Calculations on Sr2FeVO6 (space group No. 123) with r2SCAN+U yield a total spin moment per formula unit of 0.00 μB.

With r2SCAN meta-GGA, we obtain for Ba2YGaTe5 (space group Ima2) a magnetic moment per formula unit of 0.00 μB.

With HSE06+D3, we obtain for Sc15In16VS48 (space group No. 1) (remark: the magnetic order is undecided) a magnetic moment per formula unit of 2.00 μB.

Calculations on Cu6Fe2ZrS8 (space group P-4m2) with DFT (PBEsol) (remark: not the ground state) yield a magnetic moment of 5.01 μB/formula unit.

With r2SCAN+rVV10, we obtain for ThHfZr2N4 (space group No. 160) a magnetic moment per formula unit of 0.00 μB.

With r2SCAN meta-GGA, we obtain for Rb3Nb8O12 (space group No. 99) (remark: the magnetic order is undecided) a net moment m per formula unit of 0.22 μ_B.

With OFR2, we obtain for L12 CrNi3 a total spin moment per formula unit of 2.22 μB.

Calculations on RbSr2CdF8 (space group No. 47) with r2SCAN meta-GGA yield a total magnetization of 0.00 μB per formula unit.

With r2SCAN meta-GGA, we obtain for Ba2MnO2(CO3) (space group No. 7) a net magnetic moment of 0.00 μB/formula unit.

With r2SCAN meta-GGA, we obtain for GaB6 (space group No. 166) a magnetic moment of 0.00 μB/formula unit.

With DFT (PBE), we obtain for MnFeAs (space group No. 189) (remark: other calculations of this phase find no net moment) a magnetic moment of 4.43 μB per formula unit.

Calculations on CsK2Fe2O4 (space group Cmcm) with r2SCAN meta-GGA (remark: another spin order may be lower) yield a total magnetization of 7.00 μB per formula unit.

With r2SCAN meta-GGA, we obtain for TaCoSi2 (space group Cmcm) (remark: the magnetic order is undecided) a net moment of 0.19 μB/formula unit.

With r2SCAN meta-GGA, we obtain for La2MnIr4Ga3 (space group P-4m2) a magnetic moment per formula unit of 0.00 μB.

With PBE0, we obtain for BaSr2O3 (space group P-3m1) a net moment m per formula unit of 0.00 μ_B.

With DFT (PBE), we obtain for Nb5Mn5Si6 (space group No. 157) (remark: another spin order may be lower) a total magnetic moment of 9.24 μB/formula unit.